Calculated properties

* Al2AsSb (Pmn21), at 4.5 GPa: DSH theoretical minimum direct band gap 1.386 eV
* Ga5AlSb6 (P3m1): DFT (PBEsol) (remark: doubtful: the gap is so narrow that the bands may be crossed or inverted) theoretical minimum direct band gap 0.127 eV
* GaAl2P3 (Cc), uniaxial strain ε = -1% along [100]: EV93 theoretical minimum direct band gap 2.410 eV
* CsLiCdS2 (P3m1): DFT (PBEsol) theoretical minimum direct band gap 1.601 eV
* Al2Ga2P3As (P3m1): DFT (PBEsol) theoretical minimum direct band gap 1.306 eV
* Rb2NbO3F (I4mm): DFT (PBEsol) theoretical minimum direct band gap 2.491 eV
* Ge3Si2 (R-3m): hybrid DFT (HSE06) theoretical minimum direct band gap 1.404 eV
* Pb3Sn2S4Se (I4mm), (100) slab, 8.3 Å thick: DFT (LDA) theoretical minimum direct band gap 0.783 eV